* CsMoO(P2O7) (P21/c): r2SCAN+U ratio of bulk modulus to shear modulus 1.68, longitudinal wave speed c<sub>L</sub> 4.27 km s⁻¹, sound velocity v<sub>T</sub> (shear mode) 2.46 km s⁻¹, Debye velocity 2.73 km s⁻¹, T<sub>D</sub> 326 K, minimum phonon thermal conductivity 0.82 W m-1 K-1
* BaCo2(P2O7)2 (P-1): r2SCAN+U ratio of bulk modulus to shear modulus 1.56, longitudinal wave speed c<sub>L</sub> 5.43 km s⁻¹, sound velocity v<sub>T</sub> (shear mode) 3.19 km s⁻¹, Debye velocity 3.53 km s⁻¹, T<sub>D</sub> 444 K, minimum phonon thermal conductivity 1.2 W m-1 K-1
* C<sub>4</sub>H<sub>6</sub>CuO<sub>5</sub> (Pmn2<sub>1</sub>): r2SCAN+rVV10 ratio of bulk modulus to shear modulus 1.80, longitudinal wave speed c<sub>L</sub> 4.06 km s⁻¹, sound velocity v<sub>T</sub> (shear mode) 2.30 km s⁻¹, Debye velocity 2.56 km s⁻¹, T<sub>D</sub> 370 K, minimum phonon thermal conductivity 1.1 W m-1 K-1
* MnNiRhGa (F-43m): r²SCAN (remark: metallic, and in good metals electrons carry most of the heat) ratio of bulk modulus to shear modulus 2.36, longitudinal wave speed c<sub>L</sub> 5.59 km s⁻¹, sound velocity v<sub>T</sub> (shear mode) 2.91 km s⁻¹, Debye velocity 3.25 km s⁻¹, T<sub>D</sub> 412 K, minimum phonon thermal conductivity 1.1 W m-1 K-1